Within r2SCAN meta-GGA, PbTi2O6 (space group C2/m) (at 600 K) is found to have a heat-carrier mean free path (median) of 5.5 nm, a median group velocity v$_g$ of the heat carriers of 2.9 km s⁻¹ and a median phonon lifetime (heat-carrying modes) of 2.5 ps.
Sr$_2$Fe$_2$OSe$_2$F$_2$ (space group I4/mmm) (evaluated at temperature T = 600 K) was studied in r2SCAN meta-GGA, where its heat-carrier mean free path (median) equals 4.5 nm, its median group velocity v$_g$ of the heat carriers equals 2.3 km s⁻¹ and its median phonon lifetime (heat-carrying modes) equals 2.1 ps.
Within r2SCAN+U, Ba4MnSn3O12 (space group Im-3m) (at 300 K) is found to have a heat-carrier mean free path (median) of 31 nm, a median group velocity v$_g$ of the heat carriers of 3.1 km s⁻¹ and a median phonon lifetime (heat-carrying modes) of 11 ps.
Within r2SCAN meta-GGA, In$_2$MoO$_6$ (indium molybdenum oxide) (space group P4$_2$/mnm) (evaluated at temperature T = 300 K) is found to have a heat-carrier mean free path (median) of 21 nm, a median group velocity v$_g$ of the heat carriers of 3.2 km s⁻¹ and a median phonon lifetime (heat-carrying modes) of 5.0 ps.
2H Cu$_3$Al martensite (evaluated at temperature T = 600 K) was studied in r2SCAN meta-GGA, where its heat-carrier mean free path (median) equals 8.3 nm, its median group velocity v$_g$ of the heat carriers equals 2.6 km s⁻¹ and its median phonon lifetime (heat-carrying modes) equals 3.0 ps.
silver tetrafluoroaurate (space group I4/mcm) (evaluated at temperature T = 300 K) was studied in r2SCAN meta-GGA, where its heat-carrier mean free path (median) equals 8.5 nm, its median group velocity v$_g$ of the heat carriers equals 1.4 km s⁻¹ and its median phonon lifetime (heat-carrying modes) equals 4.6 ps.
Within r2SCAN meta-GGA, CuGa$_5$Se$_8$ (copper gallium selenide) (space group P-42m) (evaluated at temperature T = 300 K) is found to have a heat-carrier mean free path (median) of 98 nm, a median group velocity v$_g$ of the heat carriers of 2.0 km s⁻¹ and a median phonon lifetime (heat-carrying modes) of 43 ps.
Mg$_5$ZnO$_6$ (magnesium zinc oxide) (space group C2/m) (evaluated at temperature T = 600 K) was studied in r2SCAN meta-GGA, where its heat-carrier mean free path (median) equals 23 nm, its median group velocity v$_g$ of the heat carriers equals 5.2 km s⁻¹ and its median phonon lifetime (heat-carrying modes) equals 4.2 ps.